Formula  Space group  System  Theory  Result
La3Ni2In7  Cmmm  -  a learned potential, harmonic, at constant volume, without any electrons' part, on a structure that the potential relaxed and DFT didn't  harmonic phonon heat capacity at 298 K calculated with a machine-learned potential 290 J/(mol K)
Sc4Ga3Si  No. 25  -  r2SCAN, quasi-harmonic to first order, at constant pressure, with the electrons' part, if any  CP (r²SCAN, T = 300 K) 192.0 J/(mol K)
Sc2ZrCo3(101)  No. 123  11.8 Å film  PBEsol+DMFT  Sommerfeld coefficient γ 23.130 mJ/(mol K²)
Ta4Rh5Sb5  No. 82  -  DFT (r2SCAN)  phonon contribution to the entropy (T = 50 K) 41 J/(mol K); phonon contribution to the entropy (T = 100 K) 151 J/(mol K); phonon contribution to the entropy (T = 200 K) 342 J/(mol K); phonon contribution to the entropy (T = 298 K) 469 J/(mol K); phonon contribution to the entropy (T = 600 K) 706 J/(mol K); phonon contribution to the entropy (T = 1000 K) 883 J/(mol K)
Ca5Pd2Ag2  No. 64  -  DFT (r2SCAN)  energy above hull (E_hull) 46 meV per atom; cohesive energy per atom 3.14 eV atom⁻¹; total density of states (TDOS) at EF 0.54 per eV per atom; bare electronic specific heat coefficient γ 11.52 mJ/(mol K²); ρ_calc 4.42 g/cm^3
SrNiBN  No. 129  -  DFT (r2SCAN)  energy above hull (E_hull) 29 meV per atom; cohesive energy per atom 5.19 eV atom⁻¹; total density of states (TDOS) at EF 0.08 per eV per atom; bare electronic specific heat coefficient γ 0.80 mJ/(mol K²); ρ_calc 5.40 g/cm^3
LaNiPt2Al4  No. 166  -  DFT (r2SCAN)  energy above hull (E_hull) 107 meV per atom; cohesive energy per atom 5.20 eV atom⁻¹; total density of states (TDOS) at EF 0.56 per eV per atom; bare electronic specific heat coefficient γ 10.56 mJ/(mol K²); ρ_calc 8.25 g/cm^3; DFT+SOC formation energy -0.897 eV atom⁻¹
LaTi2Ga4  No. 139  -  PBEsol+DMFT  Sommerfeld coefficient γ 17.612 mJ/(mol K²)
ScHfAu2  No. 123  -  DFT (r2SCAN)  energy above hull (E_hull) 83 meV per atom; cohesive energy per atom 4.95 eV atom⁻¹; total density of states (TDOS) at EF 0.86 per eV per atom; bare electronic specific heat coefficient γ 8.12 mJ/(mol K²); ρ_calc 13.22 g/cm^3; DFT+SOC formation energy -0.676 eV atom⁻¹
CoPtSe4  No. 10  -3% uniaxial strain along [010]  PBEsol+DMFT  Sommerfeld coefficient γ 5.010 mJ/(mol K²)
LuSnSbO6  No. 149  -  r2SCAN, harmonic  ratio of the frequencies just above and just below the lowest phonon gap in r2SCAN (1 for a gapless spectrum) 1.11; r2SCAN-calculated energy of zero-point motion 69.6 meV per atom; vib. entropy (298 K, r2SCAN) 167.4 J/(mol K)
Hf3VCo4  P4/mmm  +2% biaxial strain in the (001) plane  PBEsol+DMFT  Sommerfeld coefficient γ 50.512 mJ/(mol K²)